Computed values

Formula & Space group & Case & Method & Density-of-states mass of the holes in HSE06 [mₑ] \\
\hline
tetragonal K14Mg13ZnH16F26 & P-42m & carriers: holes & HSE06 with spin-orbit coupling where it matters, at 300 K & 0.88 \\